First-principles data

* orthorhombic lanthanum telluride (LaTe3) (space group Cmcm, no. 63): r2SCAN+D4 unit cell volume 521.8 Å³, number of atoms in the cell 16, volume per atom 32.61 Å³
* Mg14CoCrO16 (space group Pmmm): r2SCAN+U unit cell volume 299.2 Å³, number of formula units Z 1
* tetragonal intermetallic FeNi3 (space group I4/mmm, no. 139): SevenNet-l3i5 (machine-learned potential) (remark: not the ground state) unit cell volume (8 atoms) 87.68 Å³
* orthorhombic Ti2W2CN (space group Imm2, no. 44): optB88-vdW unit cell volume (12 atoms) 149.7 Å³